Calculated properties

Compound  Space group  Method  Volume of the conventional unit cell [Å³]  Number of atoms in the cell  Volume per atom [Å³]
gold monobromide (AuBr)  P42/ncm  PBE+D3(BJ)  218.3  8  27.29